First-principles data

| Compound | Space group | Theory | Result |
|---|---|---|---|
| Mo7WY8O24 | P1, No. 1 | r2SCAN+U | unit-cell volume (80 atoms) 989.6 Å³ |
| AlIn3Se5S | Pm, No. 6 | DFT (r2SCAN) | unit cell volume (10 atoms) 267.2 Å³ |
| SnCdAg2TeS2Se | Cm, No. 8 | DFT-PBEsol | unit cell volume 426.3 Å³; number of atoms in the cell 16 |
| Pd3RhSr2Ge4 | P-4m2, No. 115 | DFT (r2SCAN) | cell volume 194.8 Å³; number of atoms in the cell 10 |
| LaGe2 | I4/mmm | DFT-PBEsol | unit cell volume (6 atoms) 153.9 Å³ |
| NiSi | Pmmn | hybrid DFT (HSE06) | unit-cell volume (4 atoms) 45.11 Å³ |
| MnCuLa2AsO2Te | P4/nmm, No. 129 | DFT (r2SCAN) | volume of the unit cell (Z = 2) 317.8 Å³ |
| Au3CuNi2Pt6Co4 | P1, No. 1 | MACE-MPA-0 (machine-learned potential) | volume of the unit cell (Z = 1) 229.1 Å³ |
| A15 V3Si | - | DFT-PBEsol | volume of the conventional unit cell (8 atoms) 100.5 Å³ |
| In4AgTa5 | P4/mmm, No. 123 | DFT (r2SCAN) | unit cell volume (10 atoms) 189.5 Å³ |
| MnFe4Ga | P-1 | DFT (r2SCAN) | volume of the conventional unit cell (Z = 2) 150.0 Å³ |
| RbCrV2O7 | P2/c | PBE+U | volume of the unit cell (22 atoms) 293.7 Å³; volume per atom 13.35 Å³ |